Q: What does r2SCAN + spin-orbit coupling give for Ru$_{2}$Si$_{3}$ (diruthenium trisilicide) (Pbcn, orthorhombic) (remark: The undoped crystal's own electrons and holes change the coefficient by 10 μV/K or more up to 10¹⁸ per cm³ at 900 K, and the second set's often at heavier doping and lower temperature too. Those values hang on the gap, and on giving electrons and holes the same relaxation time. HSE06 gives these bands a gap of 1.08 eV)?
A: The Seebeck coefficient S (undoped, DOS scattering, 600 K) is 559 μV K⁻¹ and the Seebeck coefficient S (undoped, DOS scattering, 900 K) is 379 μV K⁻¹.

Task: estimate the r2SCAN + spin-orbit coupling result for Ga$_{2}$SiS (I-42d, tetragonal).
Answer: Seebeck coefficient S (undoped, DOS scattering, 900 K) -739 μV K⁻¹

Q: What does r2SCAN + spin-orbit coupling give for TlBa2SbO6 (Fm-3m) (remark: The undoped crystal's own electrons and holes change the coefficient by 10 μV/K or more up to 10¹⁹ per cm³ at 300 K, up to 10²⁰ at 600 K and up to 10²¹ at 900 K, and the second set's often at heavier doping and lower temperature too. Those values, of which some even have their sign reversed, hang on the gap, and on giving electrons and holes the same relaxation time. r2SCAN usually makes a gap too narrow. HSE06 gives these bands a gap of 1.10 eV)?
A: The Seebeck coefficient S (undoped, DOS scattering, 300 K) is -282 μV K⁻¹, the Seebeck coefficient S (undoped, DOS scattering, 600 K) is -126 μV K⁻¹ and the Seebeck coefficient S (undoped, DOS scattering, 900 K) is -88 μV K⁻¹.

Q: What does r2SCAN + spin-orbit coupling give for ZnIr$_{2}$Se$_{4}$ (Fd-3m, cubic) (remark: The undoped crystal's own electrons and holes change the coefficient by 10 μV/K or more up to 10¹⁸ per cm³ at 600 K and up to 10¹⁹ at 900 K, and the second set's often at heavier doping and lower temperature too. Those values, of which some even have their sign reversed, hang on the gap, and on giving electrons and holes the same relaxation time. r2SCAN usually makes a gap too narrow. HSE06 gives these bands a gap of 1.59 eV)?
A: The Seebeck coefficient S (undoped, DOS scattering, 600 K) is -740 μV K⁻¹ and the Seebeck coefficient S (undoped, DOS scattering, 900 K) is -490 μV K⁻¹.